Calculated properties

compound	space group	theory	unit cell volume [Å³]	number of atoms in the cell	volume per atom [Å³]
ScIBr₃	P1̄	r2SCAN+rVV10	377.4	10	37.74